Computed values

## BaCu14O8 (P3121), temperature: 300
r2SCAN+U results
lattice thermal conductivity along the c axis at room temperature (BTE, r2SCAN+U): 0.80 W/mK

## tetragonal Sc5Mg2Ni2Au (P4/mbm, no. 127)
r²SCAN results
unscreened plasma frequency: 2.78 eV
√⟨v_F²⟩: 3.07 ×10⁵ m/s
ρ_0 × λ: 22.3 ×10⁻¹⁶ Ω m²
minimum plasma frequency: 2.24 eV
ħω_p (max): 3.63 eV
ρλ along the most favorable axis: 15.4 ×10⁻¹⁶ Ω m²

## Nb5MoPt4 (P4/mmm)
PBEsol results
E_f: -0.38 eV per atom

## orthorhombic MoPt3Si4 (Pnma, no. 62)
r²SCAN results
lowest intraband plasma frequency over all polarization directions: 2.05 eV
maximum directional plasma frequency ω_p,max: 3.86 eV
unscreened plasma frequency along a: 3.11 eV
Drude plasma frequency for E ∥ b: 3.86 eV
ω_p,c: 2.05 eV
root mean square Fermi velocity: 5.26 10⁵ m/s

## tetragonal TiTaN2 (P4/mmm, no. 123)
r²SCAN results
elongation of the Wulff polyhedron: 1.1
flatness of the Wulff construction: 1
fraction of the Wulff shape covered by the predominant {hkl} family: 69 %
area-averaged γ of the equilibrium crystal shape (ECS): 1.39 J/m^2
energy of formation of a 5 nm nanocrystal: -1.367 eV per atom
Wulff shape sphericity Ψ: 0.81

## monoclinic AlTaW2O8 (P2/c, no. 13)
r2SCAN+U results
number of 2p electrons per oxygen atom in filled states: 5.0
centroid of the occupied O 2p PDOS (E_VBM = 0): -4.45 eV

## monoclinic Y2RhGeSi (C2/m, no. 12)
r²SCAN results
net magnetization: 0.059 T
spin polarization ratio at the Fermi level: 20 %

## tetragonal Mg8Rh (I4/mmm, no. 139)
r²SCAN results
spectral reflectance R(λ) at 450 nm: 75 %
spectral reflectance R(λ) at 550 nm: 75 %
spectral reflectance R(λ) at 633 nm: 74 %
spectral reflectance R(λ) at 650 nm: 74 %

## a-B18Co7Fe75
r²SCAN results
remark: a learned potential made the glass; this method failed its lab check
κ_L(300 K): 0.97 W/mK

## tetragonal HfIrAl5 (P4/mmm, no. 123)
r²SCAN results
stiffness matrix element C11: 253 GPa
stiffness matrix element C12: 46.7 GPa
stiffness matrix element C13: 82.1 GPa
stiffness matrix element C33: 245 GPa
stiffness matrix element C44: 74.5 GPa
stiffness matrix element C66: 59.6 GPa

## cubic Ag3Sn(111) slab (Fm-3m, no. 225), Sn-terminated, with Ag beneath and, on the other side, Ag-terminated, with Ag and Ag beneath
r²SCAN results
average surface energy: 0.90 J/m^2
average of the principal surface stresses (mean of both faces, tension positive): 1.7 N/m

## AcMnO2S (Cmcm)
r²SCAN results
largest on-site spin moment (sphere-integrated): 3.08 μ_B

## non-crystalline Si0.56Ge0.25Zn0.12Ti0.07O1.88
r²SCAN results
remark: a learned potential made the glass
total dielectric constant (electronic + ionic): 5.647

## rhombohedral GaAuBi2 (R3m, no. 160)
PET-MAD-S 1.6 (machine-learned potential) results
min. optical phonon freq. at Γ (imag. as negative): 28.45 cm⁻¹

## tetragonal LaGa2Sn (P4/mmm, no. 123)
r²SCAN results
average net Bader charge per La atom: 1.27 e
average net Bader charge per Ga atom: -0.40 e
average net Bader charge per Sn atom: -0.48 e

## trirutile LiFe2F6 (P42/mnm, no. 136)
r2SCAN+U results
B_0: 88 GPa